Simulation summary

We ran PET-MAD-S 1.6 (machine-learned potential) on 2H-copper(I) gallium oxide and found that its unit-cell volume is 87.23 Å³, its number of formula units Z is 2 and its volume per atom is 10.90 Å³. We ran PET-OMAD-S (machine-learned potential) on ZnAuPd [I4mm] and found that its unit-cell volume (Z = 2) is 88.95 Å³. We ran r2SCAN meta-GGA on NbRuRhAl [P4mm] and found that its unit-cell volume is 58.16 Å³ and its number of formula units Z is 1. We ran r2SCAN meta-GGA on Pd₅Mn [P6̄2m] and found that its unit-cell volume is 90.00 Å³ and its number of formula units Z is 1. When Sn₂MoHfS₈ [C2/m] is calculated with MACE-MPA-0 (machine-learned potential), the unit-cell volume (24 atoms) is 552.6 Å³. When MoTi₃Si₂C₆ [C2] is calculated with r2SCAN meta-GGA, the unit-cell volume is 291.5 Å³, the number of formula units Z is 2 and the volume per atom is 12.15 Å³. When K2Sn2Si2O7 [P-3m1] is calculated with DFT (PBE), the unit-cell volume is 214.4 Å³ and the number of atoms in the cell is 13. We ran HSEsol on Y6InAgZn4 [I4/mmm] and found that its unit-cell volume (Z = 2) is 555.1 Å³. When Ru₂MnMo₃ [P4/mmm] is calculated with DFT (PBEsol), the unit-cell volume is 83.27 Å³, the number of atoms in the cell is 6 and the volume per atom is 13.88 Å³. We ran r2SCAN meta-GGA on Fe5BGe2 [I4/mcm] and found that its unit-cell volume is 363.2 Å³ and its number of formula units Z is 4. We ran MACE-MPA-0 (machine-learned potential) on CdCaC₂O₆ [R3̄] and found that its unit-cell volume (hexagonal axes) is 370.8 Å³ and its number of atoms in the cell is 30. We ran DFT (PBEsol) on TlCr₂ [I4/mmm] and found that its unit-cell volume is 87.78 Å³ and its number of atoms in the cell is 6. We ran SevenNet-0 (machine-learned potential) on InAgSe₂O₈ [C2/m] and found that its unit-cell volume is 380.4 Å³ and its number of atoms in the cell is 24. We ran PBEsol+D3 on Cd4STe3 [Pmm2] and found that its unit-cell volume is 246.6 Å³ and its number of formula units Z is 1. When InLaTe [P4/nmm] is calculated with DFT (PBEsol), the unit-cell volume is 177.2 Å³ and the number of atoms in the cell is 6. When AlGaAs₂ [P3m1] is calculated with GFN1-xTB (tight binding), the unit-cell volume is 273.7 Å³ and the number of formula units Z is 3. When Pb₂SbVO₆ [Amm2] is calculated with DFT (PBEsol) (remark: doubtful: the run may have ended in a false, metastable or unconverged electronic or spin state), the unit-cell volume (Z = 2) is 257.1 Å³. When V₂SrLiO₆ [Cmmm] is calculated with PBE+U, the unit-cell volume is 222.4 Å³ and the number of atoms in the cell is 20. We ran MACE-MPA-0 (machine-learned potential) on GdYCuO4 [Cmcm] and found that its unit-cell volume is 360.7 Å³ and its number of atoms in the cell is 28. When NaMg₂Al₆VSi₆O₃₁B₃H₃ [Cm] is calculated with r2SCAN meta-GGA, the unit-cell volume is 1050 Å³, the number of atoms in the cell is 106 and the volume per atom is 9.910 Å³. We ran r2SCAN+rVV10 on NH4InCl3 [P1] and found that its unit-cell volume is 624.6 Å³, its number of formula units Z is 4 and its volume per atom is 17.35 Å³. We ran PET-OMat-S (machine-learned potential) on hexagonal diamond elemental tin [P6₃/mmc] and found that its unit-cell volume is 147.1 Å³ and its number of atoms in the cell is 4. We ran r2SCAN+rVV10 on Sc2ZrN3 [Immm] and found that its unit-cell volume is 138.1 Å³ and its number of formula units Z is 2. When W₂TeSe₃ [P3̄m1] is calculated with r2SCAN+rVV10, the unit-cell volume (12 atoms) is 262.7 Å³. When Cu₃Ni₂Ag [P6/mmm] is calculated with DFT (PBEsol), the unit-cell volume (6 atoms) is 76.19 Å³. When Mg3MoO6 [R3] is calculated with r2SCAN meta-GGA, the unit-cell volume (hexagonal axes) is 314.1 Å³ and the number of atoms in the cell is 30. We ran r2SCAN+rVV10 on (CO2)(PF5)2 [R-3m] and found that its unit-cell volume (hexagonal axes, 45 atoms) is 599.9 Å³. When FeCeO₃ [R3̄c] is calculated with MACE-MPA-0 (machine-learned potential), the unit-cell volume (hexagonal axes) is 378.6 Å³, the number of atoms in the cell is 30 and the volume per atom is 12.62 Å³. We ran HSE06 hybrid DFT on Ba2Mg3Ge [R-3m] and found that its unit-cell volume (hexagonal axes, Z = 3) is 542.2 Å³. We ran PET-MAD-S 1.6 (machine-learned potential) on marcasite-type ruthenium diantimonide and found that its unit-cell volume (Z = 2) is 129.3 Å³ and its volume per atom is 21.56 Å³. We ran r2SCAN+U+rVV10 on CuTl₂RbBr₅ [I4cm] and found that its unit-cell volume (Z = 4) is 1099 Å³. When Co₆MnMo [Amm2] is calculated with DFT (PBEsol) (remark: doubtful: the cells may be in different spin or electronic states, so their differences needn't come from the stated change), the unit-cell volume (16 atoms) is 171.0 Å³ and the volume per atom is 10.69 Å³.